First-principles data

La6AlSn (#123)
functional: r2SCAN
remark: metallic, and in good metals electrons carry most of the heat
B/G: 1.72
longitudinal speed of sound: 3.36 km s⁻¹
shear-wave speed c_s: 1.92 km s⁻¹
v_m: 2.14 km s⁻¹
characteristic Debye temperature Θ: 201 K
κ_L,min: 0.40 W/m-K

Ba3PS (#11)
functional: r2SCAN+rVV10
B/G: 1.98
longitudinal speed of sound: 3.15 km s⁻¹
shear-wave speed c_s: 1.73 km s⁻¹
v_m: 1.93 km s⁻¹
characteristic Debye temperature Θ: 167 K
κ_L,min: 0.31 W/m-K

CaScSn2 (Amm2)
functional: r2SCAN
remark: metallic, and in good metals electrons carry most of the heat
B/G: 1.88
longitudinal speed of sound: 4.36 km s⁻¹
shear-wave speed c_s: 2.43 km s⁻¹
v_m: 2.71 km s⁻¹
characteristic Debye temperature Θ: 270 K
κ_L,min: 0.57 W/m-K

In3GaSn4 (#123)
functional: r2SCAN
remark: metallic, and in good metals electrons carry most of the heat
B/G: 9.03
longitudinal speed of sound: 2.75 km s⁻¹
shear-wave speed c_s: 0.85 km s⁻¹
v_m: 0.97 km s⁻¹
characteristic Debye temperature Θ: 98 K
κ_L,min: 0.28 W/m-K

C6H8N4O2 (#14)
functional: r2SCAN+rVV10
B/G: 1.58
longitudinal speed of sound: 5.45 km s⁻¹
shear-wave speed c_s: 3.19 km s⁻¹
v_m: 3.54 km s⁻¹
characteristic Debye temperature Θ: 533 K
κ_L,min: 1.7 W/m-K

YMg3Zn (#11)
functional: r2SCAN
remark: metallic, and in good metals electrons carry most of the heat
B/G: 1.91
longitudinal speed of sound: 4.99 km s⁻¹
shear-wave speed c_s: 2.77 km s⁻¹
v_m: 3.08 km s⁻¹
characteristic Debye temperature Θ: 323 K
κ_L,min: 0.72 W/m-K

MgCdZn2Se4 (#121)
functional: r2SCAN+rVV10
B/G: 2.82
longitudinal speed of sound: 4.22 km s⁻¹
shear-wave speed c_s: 2.07 km s⁻¹
v_m: 2.33 km s⁻¹
characteristic Debye temperature Θ: 238 K
κ_L,min: 0.55 W/m-K

Ba2Zn4Ge3Bi (#115)
functional: r2SCAN
remark: metallic, and in good metals electrons carry most of the heat
B/G: 1.88
longitudinal speed of sound: 3.74 km s⁻¹
shear-wave speed c_s: 2.08 km s⁻¹
v_m: 2.32 km s⁻¹
characteristic Debye temperature Θ: 242 K
κ_L,min: 0.54 W/m-K

thallium triiodide (#62)
functional: r2SCAN+rVV10
B/G: 2.61
longitudinal speed of sound: 1.99 km s⁻¹
shear-wave speed c_s: 1.00 km s⁻¹
v_m: 1.12 km s⁻¹
characteristic Debye temperature Θ: 98 K
κ_L,min: 0.19 W/m-K

Sc2CuZn16 (#160)
functional: r2SCAN
remark: metallic, and in good metals electrons carry most of the heat
B/G: 1.80
longitudinal speed of sound: 4.96 km s⁻¹
shear-wave speed c_s: 2.80 km s⁻¹
v_m: 3.12 km s⁻¹
characteristic Debye temperature Θ: 378 K
κ_L,min: 0.98 W/m-K

kalicinite (potassium bicarbonate)
functional: r2SCAN+rVV10
B/G: 2.60
longitudinal speed of sound: 4.49 km s⁻¹
shear-wave speed c_s: 2.26 km s⁻¹
v_m: 2.54 km s⁻¹
characteristic Debye temperature Θ: 329 K
κ_L,min: 0.95 W/m-K

ZrCo2Zn20 (#227)
functional: r2SCAN
remark: metallic, and in good metals electrons carry most of the heat
B/G: 1.72
longitudinal speed of sound: 5.12 km s⁻¹
shear-wave speed c_s: 2.93 km s⁻¹
v_m: 3.25 km s⁻¹
characteristic Debye temperature Θ: 402 K
κ_L,min: 1.1 W/m-K
lab value: Debye temperature 324 K (single crystal, calorimetric)

LaNiIn6 (#123)
functional: r2SCAN
remark: metallic, and in good metals electrons carry most of the heat
B/G: 2.26
longitudinal speed of sound: 3.70 km s⁻¹
shear-wave speed c_s: 1.95 km s⁻¹
v_m: 2.18 km s⁻¹
characteristic Debye temperature Θ: 225 K
κ_L,min: 0.51 W/m-K

Dy6Mn23 (#225)
functional: r2SCAN
remark: metallic, and in good metals electrons carry most of the heat
B/G: 1.14
longitudinal speed of sound: 4.53 km s⁻¹
shear-wave speed c_s: 2.88 km s⁻¹
v_m: 3.17 km s⁻¹
characteristic Debye temperature Θ: 362 K
κ_L,min: 0.84 W/m-K

Sr4LaMg5 (P4/mmm)
functional: r2SCAN
remark: metallic, and in good metals electrons carry most of the heat
B/G: 1.65
longitudinal speed of sound: 3.77 km s⁻¹
shear-wave speed c_s: 2.18 km s⁻¹
v_m: 2.42 km s⁻¹
characteristic Debye temperature Θ: 218 K
κ_L,min: 0.42 W/m-K

Ba2Au3Al4Sn (#115)
functional: r2SCAN
remark: metallic, and in good metals electrons carry most of the heat
B/G: 2.26
longitudinal speed of sound: 3.76 km s⁻¹
shear-wave speed c_s: 1.99 km s⁻¹
v_m: 2.22 km s⁻¹
characteristic Debye temperature Θ: 231 K
κ_L,min: 0.53 W/m-K

HfTa3Ga2 (#42)
functional: r2SCAN
remark: metallic, and in good metals electrons carry most of the heat
B/G: 1.51
longitudinal speed of sound: 5.00 km s⁻¹
shear-wave speed c_s: 2.96 km s⁻¹
v_m: 3.28 km s⁻¹
characteristic Debye temperature Θ: 377 K
κ_L,min: 0.91 W/m-K

NbV4W3 (Pmmm)
functional: r2SCAN
remark: metallic, and in good metals electrons carry most of the heat
B/G: 5.71
longitudinal speed of sound: 4.91 km s⁻¹
shear-wave speed c_s: 1.85 km s⁻¹
v_m: 2.10 km s⁻¹
characteristic Debye temperature Θ: 255 K
κ_L,min: 0.80 W/m-K

VPd5Zn (#123)
functional: r2SCAN
remark: metallic, and in good metals electrons carry most of the heat
B/G: 2.42
longitudinal speed of sound: 4.83 km s⁻¹
shear-wave speed c_s: 2.49 km s⁻¹
v_m: 2.79 km s⁻¹
characteristic Debye temperature Θ: 335 K
κ_L,min: 0.89 W/m-K

La2Rh3PtSi4 (P-4m2)
functional: r2SCAN
remark: metallic, and in good metals electrons carry most of the heat
B/G: 2.79
longitudinal speed of sound: 5.20 km s⁻¹
shear-wave speed c_s: 2.56 km s⁻¹
v_m: 2.87 km s⁻¹
characteristic Debye temperature Θ: 328 K
κ_L,min: 0.85 W/m-K

MgNbNi2Sn2 (#160)
functional: r2SCAN
remark: metallic, and in good metals electrons carry most of the heat
B/G: 2.07
longitudinal speed of sound: 5.11 km s⁻¹
shear-wave speed c_s: 2.77 km s⁻¹
v_m: 3.09 km s⁻¹
characteristic Debye temperature Θ: 350 K
κ_L,min: 0.86 W/m-K

RuRhZnSn (#216)
functional: r2SCAN
remark: metallic, and in good metals electrons carry most of the heat
B/G: 2.13
longitudinal speed of sound: 5.48 km s⁻¹
shear-wave speed c_s: 2.94 km s⁻¹
v_m: 3.29 km s⁻¹
characteristic Debye temperature Θ: 398 K
κ_L,min: 1.0 W/m-K

CsLi2Br3 (#71)
functional: r2SCAN+rVV10
B/G: 2.22
longitudinal speed of sound: 3.00 km s⁻¹
shear-wave speed c_s: 1.59 km s⁻¹
v_m: 1.78 km s⁻¹
characteristic Debye temperature Θ: 173 K
κ_L,min: 0.37 W/m-K

La2MnCrO6 (#2)
functional: r2SCAN+U
B/G: 2.03
longitudinal speed of sound: 6.47 km s⁻¹
shear-wave speed c_s: 3.53 km s⁻¹
v_m: 3.94 km s⁻¹
characteristic Debye temperature Θ: 511 K
κ_L,min: 1.4 W/m-K